Q: What does r2SCAN give for ordered TaTiGe₀.₅Si₀.₅ (space group P4mm)?
A: The density is 9.770 g/cm³, the mean distance to the nearest neighbour is 2.610 Å, the lattice constant a is 3.613 Å, the lattice constant c is 7.268 Å and the mean distance from the Ti site to its 8 nearest neighbours is 2.595 Å.

Q: What does r2SCAN give for HfZr₂Ni₄Ge₂Si₂ (space group Immm)?
A: The density is 8.335 g/cm³, the mean distance to the nearest neighbour is 2.466 Å, the lattice constant a is 3.867 Å, the lattice constant b is 6.410 Å, the lattice constant c is 12.81 Å and the mean distance from Zr to its 6 nearest neighbours is 2.789 Å.

Task: estimate the r2SCAN+rVV10 result for Au₃Ta₇O₁₉ (space group P6₃/m).
Answer: density 10.30 g/cm³, energy above competing phases 63 meV/atom and cohesive energy 6.87 eV/atom

Task: estimate the r2SCAN result for Cr₂CoGa (space group P3̄m1).
Answer: density 7.65 g/cm³, energy above competing phases -1 meV/atom, cohesive energy 3.73 eV/atom and states at Fermi level 0.35 per eV per atom

Task: estimate the PBEsol result for Ti2Ta2In (space group I4/mmm).
Answer: density 10.71 g/cm³, energy above competing phases -7 meV/atom and states at Fermi level 0.95 per eV per atom

Q: What does r2SCAN give for bismuth tetroxide (space group P4₂/mnm)?
A: The density is 8.70 g/cm³.

Task: estimate the r2SCAN result for Ni₃InGa₂ (space group P3̄m1).
Answer: density 9.03 g/cm³, energy above competing phases 89 meV/atom, cohesive energy 3.93 eV/atom and states at Fermi level 0.33 per eV per atom

Task: estimate the r2SCAN result for epsilon-tricopper antimonide.
Answer: density 8.88 g/cm³, energy above competing phases 101 meV/atom, cohesive energy 3.46 eV/atom and states at Fermi level 0.26 per eV per atom

Task: estimate the r2SCAN result for Cs₆KPt (space group C2/c).
Answer: density 2.36 g/cm³, cohesive energy 1.36 eV/atom and states at Fermi level 0.77 per eV per atom

Task: estimate the r2SCAN+rVV10 result for a-Ge–Te–Se (39 at.% Ge, 39 at.% Te and 22 at.% Se) (remark: a learned potential made the glass).
Answer: density 5.128 g/cm³, Young's modulus 23.850 GPa, mean coordination 2.770, mean bond length 2.571 Å and formation energy -0.028 eV/atom

Task: estimate the r2SCAN+rVV10 result for amorphous Si46Sn15Te39 (remark: a learned potential made the glass).
Answer: density 4.561 g/cm³, Young's modulus 36.190 GPa, mean coordination 3.167, mean bond length 2.592 Å and formation energy 0.029 eV/atom

Q: What does r2SCAN+rVV10 give for amorphous In28Zn28Ga26Al18 oxide (remark: a learned potential made the glass)?
A: The density is 5.471 g/cm³, the Young's modulus is 110.831 GPa, the mean coordination of the cations is 4.771, the mean bond length is 1.990 Å and the formation energy is -2.047 eV/atom.

Task: estimate the r2SCAN+rVV10 result for amorphous Si69Ca31 oxynitride with 10% N (remark: a learned potential made the glass).
Answer: density 2.704 g/cm³, Young's modulus 79.893 GPa, mean coordination of the cations 4.664, mean bond length 1.951 Å and formation energy -2.903 eV/atom

Task: estimate the r2SCAN result for orthorhombic calcium hafnate (no spin).
Answer: density 6.97 g/cm³ and cohesive energy 7.05 eV/atom

Q: What does r2SCAN give for Mn2Ge (space group Pnma)?
A: The density is 6.71 g/cm³, the energy above competing phases is 11 meV/atom, the cohesive energy is 3.61 eV/atom and the states at Fermi level is 0.60 per eV per atom.

Task: estimate the r2SCAN result for NbRu₅ (space group P6̄2m).
Answer: density 11.67 g/cm³, mean distance to the nearest neighbour 2.679 Å, lattice constant a 4.760 Å, lattice constant c 4.340 Å and mean distance from the Nb site to its 12 nearest neighbours 2.738 Å